Simulation summary

formula, symmetry, theory, real dielectric function ε1(633 nm), imaginary part of the dielectric function at 633 nm
SrAgZn2, #31, r²SCAN, -12, 12
AuAlSn, #129, r²SCAN, -0.90, 33
Lu2Pd2Pb, P4/mbm, r²SCAN, -2.2, 19
Ta5Mo3, #12, r²SCAN, -0.97, 22
Sc5Au4Ga, #123, r²SCAN, -2.2, 11
Hf2WAu, P4/mmm, r²SCAN, 3.1, 15
Zr3NiPdAuAl3, P-6, r²SCAN, 0.64, 22
CaLaRu2Ge2, #99, r²SCAN, 2.9, 22
Ba2Pd6GaB, #166, r²SCAN, 4.1, 20
Y2Pd2Sn, #65, r²SCAN, 0.81, 15
NiPdGaAl, #216, r²SCAN, -0.98, 5.7
CaLa3Cu4, #123, r²SCAN, -0.70, 12
SmIrIn2, #63, r²SCAN, 3.6, 19
Ba3Zn4In2, #12, r²SCAN, -6.4, 13
SrLaIn2, #47, r²SCAN, -5.6, 19
NiPdSi2, #26, r²SCAN, 6.7, 18
ZrTaSb, I4/mmm, r²SCAN, 4.4, 25
Sc3Pd2Ga9, Immm, r²SCAN, -0.59, 35
YSc2GaO, #123, r²SCAN, -2.0, 26
Ta5Mo4Mn, #123, r²SCAN, -0.74, 19
Dy2Ni2In, #65, r²SCAN, -6.1, 16
Ba2CuAs3, Fmmm, r²SCAN+rVV10, 5.9, 12
gadolinium bismuthide (GdBi), #225, r²SCAN+rVV10, 8.8, 14
Sr3Rh4Al12, #194, r²SCAN, 9.6, 15
NiCuGa2, #62, r²SCAN, 4.2, 27
BaAg2GaSe4, I222, r²SCAN+rVV10, 5.3, 2.1
MnRhAl2, P4/mmm, r²SCAN, -0.71, 14
ScTi2GaC, #123, r²SCAN, 17, 21
ScPd6Au, #123, r²SCAN, 3.8, 18
SrRhO2, #63, r²SCAN, 2.6, 1.0
Cu4AlSi, #63, r²SCAN, -7.9, 15
Ir4Pt, #87, r²SCAN, -24, 33